Sc3C2Se (P63/mmc) by a learned potential, on a structure that the potential relaxed and DFT didn't => volume after relaxation with a machine-learning interatomic potential instead of DFT 14.85 A^3/atom, MLIP formation energy (MLIP-relaxed structure, no DFT relaxation) -0.985 eV atom⁻¹, MLIP energy above competing phases (MLIP-relaxed structure, no DFT relaxation) 142 meV per atom
K2NiP (P-3m1) by a learned potential, on a structure that the potential relaxed and DFT didn't => volume after relaxation with a machine-learning interatomic potential instead of DFT 27.98 A^3/atom, MLIP formation energy (MLIP-relaxed structure, no DFT relaxation) -0.319 eV atom⁻¹, MLIP energy above competing phases (MLIP-relaxed structure, no DFT relaxation) 43 meV per atom
Ta₂Co₅IrB₂ (C2/m) by a learned potential, on a structure that the potential relaxed and DFT didn't => volume after relaxation with a machine-learning interatomic potential instead of DFT 11.03 A^3/atom, MLIP formation energy (MLIP-relaxed structure, no DFT relaxation) -0.356 eV atom⁻¹, MLIP energy above competing phases (MLIP-relaxed structure, no DFT relaxation) 78 meV per atom
Li4Os8Rh3 (P-3m1) by a learned potential, on a structure that the potential relaxed and DFT didn't => volume after relaxation with a machine-learning interatomic potential instead of DFT 14.18 A^3/atom, MLIP formation energy (MLIP-relaxed structure, no DFT relaxation) 0.001 eV atom⁻¹, MLIP energy above competing phases (MLIP-relaxed structure, no DFT relaxation) 50 meV per atom